Computed values

Task: estimate the HSE06 result for monoclinic TlBi2NpO8 (space group C2/m).
Answer: calculated band gap 1.5 eV

Task: estimate the r2SCAN + spin-orbit coupling result for holes in orthorhombic SrCaHf2O6 (space group Imm2).
Answer: Seebeck coefficient at 600 K (doping 1e+18 per cm³) 794 μV/K, Seebeck coefficient at 600 K (doping 1e+19 per cm³) 596 μV/K, Seebeck coefficient at 600 K (doping 1e+20 per cm³) 401 μV/K and Seebeck coefficient at 600 K (doping 1e+21 per cm³) 223 μV/K

Q: What does r2SCAN+U give for a (10-1)-oriented monoclinic Cr(BF4)2 surface (space group C2/c) (terminated by F over F and B)?
A: The outer atoms move out from slab middle (F) is 0.03 Å.

Task: estimate the r²SCAN result for tetragonal Y2Pt4AgGe3 (space group P-4m2).
Answer: width of hyperbolic range 0.00 eV and mean interband ε2 from 800 to 2500 nm 33